Computed values

Task: estimate the r²SCAN+rVV10 result for triclinic Cr3O7Se2F5 (P1, No. 1).
Answer: volume of the unit cell 213.4 Å³ and number of formula units Z 1

Task: estimate the MACE-MPA-0 (machine-learned potential) result for tetragonal yttrium copper antimonide (YCu6Sb) (P4/mmm, No. 123).
Answer: volume of the unit cell (8 atoms) 123.4 Å³

Q: What does r²SCAN give for Li2InGaSe4 (I-42m)?
A: The unit cell volume is 395.4 Å³ and the number of formula units Z is 2.

Q: What does PBEsol give for rhombohedral Ga5As2Sb3 (R3m, No. 160)?
A: The conventional cell volume (hexagonal axes) is 786.0 Å³ and the number of formula units Z is 3.

Q: What does PBEsol give for MoSi2-type Hf2Cu (I4/mmm)?
A: The unit-cell volume (6 atoms) is 108.4 Å³.

Task: estimate the PBEsol result for Ta8Ni3Pt (I4122).
Answer: conventional cell volume 756.3 Å³ and number of atoms in the cell 48

Q: What does PBEsol give for hexagonal lithium sulphide (P63/mmc, No. 194)?
A: The unit cell volume is 93.59 Å³ and the number of atoms in the cell is 6.

Q: What does HSE06 give for trigonal LuGeTaO6 (P312, No. 149)?
A: The conventional cell volume (Z = 1) is 106.7 Å³.

Q: What does PET-OMAD-S+D3(BJ) (machine-learned potential) give for trigonal Al2In2ScYN6 (P3m1, No. 156)?
A: The unit cell volume is 131.0 Å³, the number of atoms in the cell is 12 and the volume per atom is 10.92 Å³.

Q: What does r²SCAN give for ZnScAlTe4 (I-4)?
A: The cell volume V (14 atoms) is 471.5 Å³.

Q: What does r²SCAN+rVV10 give for monoclinic C8H20F4O4Te (P21, No. 4)?
A: The unit-cell volume (Z = 2) is 663.0 Å³.

Q: What does optB88-vdW give for 3R-niobium diselenide (R3m, No. 160)?
A: The unit cell volume (hexagonal axes, Z = 3) is 201.9 Å³.

Q: What does Hartree-Fock give for rhombohedral HgZn6S6Se (R3m, No. 160)?
A: The unit-cell volume (hexagonal axes, 42 atoms) is 969.8 Å³.

Q: What does r²SCAN give for monoclinic yttrium zirconium germanide (YZrGe2) (P21/m, No. 11)?
A: The volume of the conventional unit cell (8 atoms) is 165.2 Å³.

Task: estimate the PET-OMAD-S (machine-learned potential) result for HfIr3 (Pm-3m).
Answer: conventional cell volume 60.31 Å³ and number of formula units Z 1

Task: estimate the r²SCAN result for trigonal Au-Cu-In-Sn compound Au2CuInSn (P3m1, No. 156).
Answer: cell volume V 99.66 Å³ and number of atoms in the cell 5

Task: estimate the PET-MAD-S 1.6 (machine-learned potential) result for rhombohedral Zn4CdS4Se (R3m, No. 160).
Answer: volume of the conventional unit cell (hexagonal axes) 636.8 Å³ and number of formula units Z 3

Task: estimate the vdW-DF-C09 result for NaLaIn2I6 (R3) (remark: doubtful: it relaxed to a cell whose proportions differ from the given one's by over 8%).
Answer: volume of the unit cell (hexagonal axes, Z = 3) 1223 Å³ and volume per atom 40.76 Å³

Task: estimate the r²SCAN+rVV10 result for BeHf4Zr2Cl12 (P-1).
Answer: unit cell volume 431.3 Å³, number of atoms in the cell 19 and volume per atom 22.70 Å³

Q: What does PBEsol give for tetragonal Co-Pt-Ni-Ga compound CoPtNiGa (P4/nmm, No. 129)?
A: The unit-cell volume is 98.69 Å³, the number of atoms in the cell is 8 and the volume per atom is 12.34 Å³.

Task: estimate the PBEsol result for orthorhombic Fe-Ir-In compound Fe3Ir4In (Pmmm, No. 47).
Answer: conventional cell volume (8 atoms) 112.5 Å³

Q: What does r²SCANh give for triclinic bismuth zirconium titanium oxide (Bi8Zr3Ti5O28) (P1, No. 1)?
A: The cell volume V is 600.6 Å³ and the number of formula units Z is 1.

Task: estimate the r²SCAN result for orthorhombic Ti-Ta-Al compound Ti3TaAl8 (Imm2, No. 44).
Answer: cell volume V (Z = 2) 377.5 Å³

Q: What does HSE06 give for HfTiMoNi (F-43m)?
A: The conventional cell volume (16 atoms) is 250.0 Å³ and the volume per atom is 15.62 Å³.

Q: What does SCAN give for monoclinic cesium mercury iodide (Cs2Hg3I8) (Cm, No. 8)?
A: The unit cell volume (26 atoms) is 1216 Å³ and the volume per atom is 46.78 Å³.

Task: estimate the r²SCAN+rVV10 result for monoclinic SnRbBrF2 (P21/m, No. 11).
Answer: cell volume V 260.3 Å³ and number of formula units Z 2

Task: estimate the r²SCAN result for C15 Co2Hf (Fd-3m, No. 227).
Answer: cell volume 327.1 Å³ and number of formula units Z 8

Task: estimate the MACE-MPA-0 (machine-learned potential) result for trigonal SnSi4C3Ge2 (P3m1, No. 156).
Answer: unit-cell volume (10 atoms) 148.6 Å³

Task: estimate the PBEsol result for zinc telluride.
Answer: conventional cell volume 223.0 Å³ and number of atoms in the cell 8

Task: estimate the SG4 result for tetragonal Ca2STe (P4/mmm, No. 123).
Answer: cell volume 108.3 Å³ and number of formula units Z 1

Task: estimate the PBEsol result for monoclinic Nb-Al compound Nb3Al8 (C2/m, No. 12).
Answer: volume of the unit cell 348.7 Å³, number of formula units Z 2 and volume per atom 15.85 Å³

Q: What does PBE0 give for AuInSSe (I212121) (remark: doubtful: this method may have relaxed the cell to another structure than the given one)?
A: The unit-cell volume is 414.3 Å³ and the number of formula units Z is 4.